DFT results

crystal, symmetry, functional, ρλ figure of merit along the worst transport axis [×10⁻¹⁶ Ω m²]
CaAg₄Al₂, I4/mmm, r²SCAN, 18.9
La₇CuBr₁₂, R-3, r2SCAN+rVV10, 228